## RuPtAgGa (F-43m), on the lattice of RuPtAgAl
DFT (PBEsol) results
lowest optical phonon at the zone centre (negative if imaginary): 130.5 cm⁻¹
electron-phonon coupling constant λ: 0.396
electrons' mean free path at 300 K: 4.623 nm

## Ni2SeBr2 (P-3m1)
r²SCAN+rVV10 results
lead of parallel spins over the best other order: -233 meV per magnetic atom

## K2NiP2 (Cmcm)
HSE06 hybrid DFT results
theoretical least direct gap: 1.87 eV

## LiEu2Si3 (C2/m)
r2SCAN meta-GGA results
largest atomic moment: 6.78 μB
magnetisation: 0.00 T
size of the spin polarisation at Fermi level: 0.0 %
lead of parallel spins over the best other order: -5 meV per magnetic atom

## MgCuGa (Pnma)
r2SCAN meta-GGA results
shear modulus: 33 GPa
Young's modulus: 87 GPa

## ordered InSe0.5S0.5 (P6_3mc), two-dimensional (2D) nanosheet, 1 monolayer
r²SCAN+D3(BJ) results
remark: doubtful
surface electron affinity: 4.27 eV

## Ni3Si6As2P7 (Imm2)
r2SCAN meta-GGA results
density: 3.71 g/cm³
energy above competing phases: 35 meV/atom
cohesive energy: 4.23 eV/atom
states at Fermi level: 0.21 per eV per atom

## SnPt2Se6 (C2/m), two-dimensional (2D) nanosheet, 2 layers thick
PBE+D3(BJ) results
cleavage energy: 0.55 J/m2